Calculated properties

Within r2SCAN+rVV10, C16H13IN2S in P-1, triclinic is found to have an average C Bader charge of 0.13 e, an average H Bader charge of 0.10 e, an average N Bader charge of -1.36 e, an average S Bader charge of 0.21 e and an average I Bader charge of -0.73 e.
Ca4AsTe2Br in P2/m, monoclinic was studied in r2SCAN+rVV10, where its E_hull equals 39 meV per atom, its cohesive energy Ec equals 4.13 eV atom⁻¹, its D_calc equals 4.00 g/cm^3 and its formation enthalpy with spin-orbit coupling equals -1.825 eV atom⁻¹.
Within PET-OMAD-S (machine-learned potential), SrMgCu2Zn2 in P-3m1 is found to have a formation energy from the elements of -0.15 eV atom⁻¹.
Sc3In3ZrSe8 in R-3m, rhombohedral was studied in r2SCAN+rVV10, where its elastic stiffness C11 equals 88.0 GPa, its elastic stiffness C12 equals 21.6 GPa, its elastic stiffness C13 equals 19.4 GPa, its elastic stiffness C33 equals 66.2 GPa, its elastic stiffness C44 equals 24.8 GPa and its elastic stiffness C14 equals -8.6 GPa.